* Zn3SnO (Pm-3m): DFT (LDA) volume per atom 15.0 Å^3/atom
* orthorhombic LaAgAs<sub>2</sub> (No. 57): DFT (r2SCAN) volume per atom 23.0 Å^3/atom